Calculations on orthorhombic NbRuAs (#62) with PBEsol yield a volume of the unit cell of 180.6 Å³ and a number of formula units Z of 4. Calculations on cubic Tm3Ni6Al2 (#229) with r²SCAN yield a volume of the unit cell of 675.4 Å³ and a number of formula units Z of 4. With r²SCAN, we obtain for monoclinic K2CeCu2S4 (#12) a volume of the unit cell of 404.8 Å³ and a number of atoms in the cell of 18. Calculations on trigonal Cu2InGaO4 (#164) with rSCAN yield a volume of the unit cell of 98.25 Å³ and a number of formula units Z of 1.